Calculated properties

(NH4)2VO(P2O7) (space group P4bm) by r2SCAN+U+rVV10 shifted to the HSE06 gap => refractive index at long wavelengths 1.62, electronic permittivity 2.63, refractive index at 589 nm 1.64, birefringence at long wavelengths 0.086, birefringence at 589 nm 0.090, Abbe number 60
Sr$_3$CoN$_3$ (space group No. 176) by r2SCAN shifted to the HSE06 gap => refractive index at long wavelengths 2.75, electronic permittivity 7.57, refractive index at 589 nm 2.83, birefringence at long wavelengths 0.866, birefringence at 589 nm 1.351, onset of direct absorption at 1 per μm 1.19 eV
La$_2$HfN$_2$S$_2$ (space group No. 139) by r2SCAN shifted to the HSE06 gap => refractive index at long wavelengths 2.73, electronic permittivity 7.43, refractive index at 589 nm 2.94, birefringence at long wavelengths 0.015, birefringence at 589 nm 0.064, onset of direct absorption at 1 per μm 1.87 eV
RbScSiSe$_4$ (space group No. 11) by r2SCAN+rVV10 shifted to the HSE06 gap => refractive index at long wavelengths 2.38, electronic permittivity 5.67, refractive index at 589 nm 2.56, birefringence at long wavelengths 0.151, birefringence at 589 nm 0.212, onset of direct absorption at 1 per μm 2.62 eV
Ta$_2$WO$_6$ (space group No. 136) by r2SCAN+U shifted to the HSE06 gap => refractive index at long wavelengths 2.86, electronic permittivity 8.20, refractive index at 589 nm 3.87, birefringence at long wavelengths 1.052, birefringence at 589 nm 2.241, onset of direct absorption at 1 per μm 1.54 eV
CeTh$_3$O$_8$ (space group No. 221) by r2SCAN shifted to the HSE06 gap => refractive index at long wavelengths 2.14, electronic permittivity 4.57, refractive index at 589 nm 2.21, Abbe number 21, onset of direct absorption at 1 per μm 3.60 eV, computed onset above band gap 0.14 eV
NaIO$_3$ (sodium iodate) (space group No. 62) by r2SCAN shifted to the HSE06 gap => refractive index at long wavelengths 1.87, electronic permittivity 3.49, refractive index at 589 nm 1.91, birefringence at long wavelengths 0.194, birefringence at 589 nm 0.213, Abbe number 29; vs experiment: refractive index 1.74 (orthorhombic, at 589 nm, greatest principal value)
MoSb2O6 (space group P-1) by r2SCAN shifted to the HSE06 gap => refractive index at long wavelengths 2.36, electronic permittivity 5.57, refractive index at 589 nm 2.51, birefringence at long wavelengths 0.210, birefringence at 589 nm 0.291, onset of direct absorption at 1 per μm 2.83 eV